When monoclinic Nb2O5(100) covered by trigonal Sb2Te(0001) is calculated with r²SCAN+rVV10 with HSE06 band edges (remark: this method failed a lab check: a barrier's change between two metals on one substrate), the barrier height ΦBn is 0.21 eV and the barrier height ΦBp is 3.89 eV.